- BeHg3S4 (I-42m): HISS computed band gap 1.86 eV